[DFT (r2SCAN)] MnZnCl2 in C2/m, no. 12: unit cell volume = 214.9 Å³, number of formula units Z = 2, volume per atom = 26.87 Å³
[PET-OMAD-S (machine-learned potential)] L10 CuPd: unit cell volume = 25.97 Å³, number of atoms in the cell = 2, volume per atom = 12.99 Å³
[DFT-PBEsol] BaPdRuGe2 in I-4m2: unit-cell volume (10 atoms) = 207.5 Å³, volume per atom = 20.75 Å³
[DFT-PBEsol] wurtzite beryllium telluride: unit cell volume = 88.34 Å³, number of atoms in the cell = 4
[r2SCAN+rVV10] InGa2Sb3 in P3m1, no. 156: unit cell volume = 183.7 Å³, number of formula units Z = 1
[SCAN+rVV10] BaZnS2O8 in R-3, no. 148: cell volume V (hexagonal axes, Z = 3) = 443.0 Å³
[r2SCAN+rVV10] ordered Ba0.5Sr0.5I2 in Pm, no. 6: volume of the unit cell (6 atoms) = 268.7 Å³
[DFT-PBE] CeCo3B2 in P6/mmm: unit cell volume = 66.30 Å³, number of formula units Z = 1, volume per atom = 11.05 Å³
[DFT (r2SCAN)] Cs2Sr8S9 in R-3m, no. 166: unit cell volume (hexagonal axes, Z = 3) = 1720 Å³, volume per atom = 30.17 Å³
[DFT-PBEsol] Mg3BN3 in P4/mmm: unit cell volume (Z = 1) = 74.51 Å³
[r2SCAN+SOC] Mo2WRh5 in Amm2, no. 38: volume of the unit cell = 228.4 Å³, number of atoms in the cell = 16
[DFT (r2SCAN)] LuSc3Os8 in P3m1, no. 156: conventional cell volume (12 atoms) = 200.9 Å³
[PET-OMat-S (machine-learned potential)] TaSn2 in I4/mcm, no. 140: cell volume V (12 atoms) = 274.3 Å³
[PET-MAD-S 1.6 (machine-learned potential)] ZnSiPSb in Pmm2: conventional cell volume (Z = 1) = 91.49 Å³, volume per atom = 22.87 Å³
[DFT-PBE] HfTi5N6 in P-31m, no. 162: volume of the conventional unit cell = 124.2 Å³, number of formula units Z = 1
[DFT (r2SCAN)] AgZn2Al in R3m, no. 160: conventional cell volume (hexagonal axes, 12 atoms) = 186.1 Å³, volume per atom = 15.51 Å³
[DFT (r2SCAN)] Mn3CoN in Pm-3m: cell volume V (Z = 1) = 60.25 Å³
[r2SCAN+rVV10] KAu8Ga14 in I4/mmm: unit cell volume = 888.7 Å³, number of atoms in the cell = 46
[mBEEF] InPt2Te3 in P-3m1, no. 164: unit cell volume (6 atoms) = 140.5 Å³, volume per atom = 23.42 Å³
[vdW-DF] Li3Mg2Bi2 in C2/m, no. 12: volume of the conventional unit cell (Z = 2) = 351.8 Å³
[DFT (r2SCAN)] NbGe5 in P1, no. 1: volume of the conventional unit cell (Z = 2) = 236.4 Å³, volume per atom = 19.70 Å³
[DFT-PBEsol] SnGeSi7C3 in Cm, no. 8: conventional cell volume = 370.8 Å³, number of atoms in the cell = 24, volume per atom = 15.45 Å³
[DFT (r2SCAN)] Pr4Mg5Ge6 in Cmc21, no. 36: cell volume = 1436 Å³, number of atoms in the cell = 60
[DFT (r2SCAN)] Zr3Zn3N in Fd-3m: unit cell volume (112 atoms) = 1764 Å³